Computed values

When Ca2Ga2O5 in Pbca is calculated with a photodiode's simulation (drift-diffusion, with HSE06's gap and AMSET on r2SCAN's bands), the photodiode 3 dB bandwidth is 0.43 GHz, the bandwidth-efficiency product is 0.37 GHz, the J_sat is 166.1 A/cm² and the QE at 248 nm is 88 %.